First-principles data

Q: What does MS2 give for Cs2OS3Y2 in #6?
A: The unit cell volume is 214.5 Å³ and the number of atoms in the cell is 8.

Task: estimate the r2SCAN result for As5Sc6Te in #12.
Answer: unit cell volume 510.7 Å³, number of atoms in the cell 24 and volume per atom 21.28 Å³

Task: estimate the MS-B86bl result for Al2BaIn6 in #123.
Answer: unit cell volume 239.4 Å³ and number of atoms in the cell 9

Task: estimate the r²SCAN+U result for B2MnO4 in #7.
Answer: unit cell volume (Z = 2) 123.2 Å³ and volume per atom 8.800 Å³

Task: estimate the r2SCAN result for B6CdHfO18Sr6 in #148.
Answer: unit cell volume (hexagonal axes) 1207 Å³ and number of atoms in the cell 96

Task: estimate the PET-OMat-S (machine-learned potential) result for Bi2LaPb in #123.
Answer: unit cell volume (Z = 1) 125.9 Å³

Q: What does LDA give for AlGaO3 in R3c?
A: The unit cell volume (hexagonal axes) is 266.6 Å³ and the number of atoms in the cell is 30.

Q: What does PBEsol give for GeHfO3 in #87?
A: The unit cell volume is 616.0 Å³ and the number of formula units Z is 8.

Q: What does PBEsol give for Sn5S4Se in I4/m?
A: The unit cell volume (20 atoms) is 485.4 Å³.

Task: estimate the SOGGA11 result for C4MoNb2W in #8.
Answer: unit cell volume 175.0 Å³ and number of atoms in the cell 16

Task: estimate the HSE06 result for MgP2O6 in P-31m.
Answer: unit cell volume (Z = 1) 77.63 Å³ and volume per atom 8.626 Å³

Task: estimate the MACE-MPA-0+D3(BJ) (machine-learned potential) result for Mg4O7Zn3 in #44.
Answer: unit cell volume 269.1 Å³, number of atoms in the cell 28 and volume per atom 9.611 Å³